Calculated properties

[r2SCAN+rVV10] Bi2AuSr4Sb2 [C2/m]: unscreened Drude plasma energy = 1.85 eV, smallest principal value of unscreened ħω_p = 0.37 eV, energy of the lowest-lying plasmon = 10.98 eV, interband absorption onset energy = 0.53 eV, solar absorptance of an opaque sample = 59 %, luminous transmittance T_lum for a 10 nm thin film = 26 %